DFT results

Formula, Symmetry, Method, Remark, Result
Na₂MgSiO₄ (1 0 -2) surface, "Pc, monoclinic", r2SCAN, -, surface formation energy 1.02 J m-2
Ag2CuPuCl8, P-1, r²SCAN+U+rVV10, -, mean Bader atomic volume of silver 18.5 Å^3; mean Bader atomic volume of copper 11.1 Å^3; mean Bader atomic volume of plutonium 18.3 Å^3; mean Bader atomic volume of chlorine 27.6 Å^3
Ce₂MnSe₄, "P2₁, monoclinic", r2SCAN, the magnetic order is undecided, maximum on-site magnetic moment 4.17 μ_B; saturation magnetization 0.06 T; min(E_non-FM) − E_FM -13 meV per magnetic atom
Fm-3m scandium nitride (100) on C2/c bismuth vanadate (010), -, r²SCAN+rVV10, -, interfacial work of separation 1.28 J m-2; minimum distance across the interface d_min 2.05 angstrom; potential step due to the interface dipole -1.42 eV